Computed values

Zn₂SnSe₄ (I-4), Mn_Sn center by r2SCAN+rVV10 with HSE06 band edges => zero phonon line (electron capture at charge 0) 1.00 eV, relaxation energy (electron capture at charge 0) 0.24 eV, mean phonon energy (electron capture at charge 0) 19 meV, emission peak if radiative (electron capture at charge 0) 0.76 eV
Lu₂CuB₄O₁₀ (P2₁/c) by r2SCAN+U => quadrupole coupling size (Cu) 93.0 MHz, highest NQR line (Cu) 48.5 MHz